First-principles data

With DFT (r2SCAN), we obtain for In3Ag5O4 in C2/m (remark: doubtful: it relaxed to a cell whose proportions differ from the given one's by over 8%) a volume of the unit cell of 460.3 Å³, a number of atoms in the cell of 24 and a volume per atom of 19.18 Å³.

With DFT (r2SCAN), we obtain for monoclinic GaRb2Cl7 in P2_1/m, #11 a unit cell volume of 628.8 Å³ and a number of atoms in the cell of 20.

Calculations on monoclinic Zn2CuSeO6 in C2/c, #15 with DFT (r2SCAN) yield a volume of the unit cell (Z = 4) of 425.2 Å³.

Calculations on kesterite Cu2CdGeSe4 in I-4 with B1WC yield a cell volume (Z = 2) of 361.2 Å³.

With DFT (r2SCAN), we obtain for orthorhombic Sn6Fe6Y in Immm, #71 a unit cell volume of 1366 Å³, a number of formula units Z of 6 and a volume per atom of 17.51 Å³.

Calculations on Sc2RuNi in P4/mmm with OFR2 yield a unit cell volume (Z = 1) of 62.99 Å³.

Calculations on cubic TiBaO3 in Pm-3m, #221 with PBE+U yield a unit cell volume of 66.33 Å³ and a number of formula units Z of 1.

Calculations on MgZrIrAl in F-43m with hybrid DFT (HSE06) yield a unit cell volume (16 atoms) of 262.6 Å³ and a volume per atom of 16.41 Å³.

With rVV10, we obtain for β′-MoO3 a volume of the unit cell (32 atoms) of 427.3 Å³ and a volume per atom of 13.35 Å³.

With PBEsol, at 300 K with vibrations, on the crystal relaxed again in that, we obtain for dolomite CaMgC2O6 a unit cell volume (hexagonal axes) of 323.7 Å³ and a number of formula units Z of 3.

With DFT (r2SCAN), we obtain for orthorhombic Y6O5F8 in P2_12_12, #18 a unit-cell volume (Z = 4) of 994.1 Å³.

With MACE-MPA-0 (machine-learned potential), we obtain for rhombohedral SbAs in R3m, #160 a unit cell volume (hexagonal axes, Z = 3) of 163.6 Å³ and a volume per atom of 27.26 Å³.

Calculations on tetragonal WNbO5 in I4mm, #107 with PET-OMat-S (machine-learned potential) yield a unit cell volume (Z = 2) of 269.9 Å³.

With DFT (r2SCAN), we obtain for monoclinic RhSr3C3P2N in Pm, #6 a unit cell volume (20 atoms) of 432.8 Å³.

With DFT (r2SCAN), we obtain for cubic AlTlCs2H6 in Fm-3m, #225 a unit cell volume (Z = 4) of 688.8 Å³.

Calculations on hexagonal Al3Fe2Ce in P6/mmm, #191 with DFT (r2SCAN) (remark: not the ground state; doubtful) yield a unit cell volume of 101.5 Å³ and a number of formula units Z of 1.